## CsErS2 [#194]
r2SCAN+rVV10 results
remark: 4f moments left out
total magnetic moment per formula unit: 0.00 μB

## MnMo2S4 [#12]
r2SCAN+rVV10 results
total magnetic moment per formula unit: 0.00 μB

## O5W3 [#62]
HSE results
total magnetic moment per formula unit: 0.00 μB

## Al8CoMg2 [#123]
r²SCAN results
total magnetic moment per formula unit: 0.00 μB

## EuO6SbSr2 [#225]
r²SCAN results
remark: the magnetic order is undecided
total magnetic moment per formula unit: 6.0 μB

## LiN2Pa [#141]
r²SCAN results
total magnetic moment per formula unit: 0.00 μB

## F6LiNb [#148]
r²SCAN results
total magnetic moment per formula unit: 0.00 μB

## C8Na [#160]
r2SCAN+rVV10 results
total magnetic moment per formula unit: 0.00 μB

## FeSi [#194]
GGA-PBEsol results
remark: another spin order may be lower
total magnetic moment per formula unit: 0.79 μB

## PdReS2Se2 [#156]
rev-vdW-DF2 results
remark: another spin order may be lower
total magnetic moment per formula unit: 0.88 μB

## Fe4S3 [#11]
r2SCAN+rVV10 results
total magnetic moment per formula unit: 0.00 μB

## Au5Cr2Ir [#139]
rVV10 results
remark: another spin order may be lower
total magnetic moment per formula unit: 7.96 μB

## NaO5PRe [#15]
r²SCAN results
total magnetic moment per formula unit: 0.00 μB

## BaNiO2S2Sr2 [#1]
GGA-PBEsol results
remark: another spin order may be lower
total magnetic moment per formula unit: 2.0 μB

## Cu3Sc5 [#123]
r²SCAN results
total magnetic moment per formula unit: 0.00 μB

## Fe6GeSn [#123]
r²SCAN results
total magnetic moment per formula unit: 15.82 μB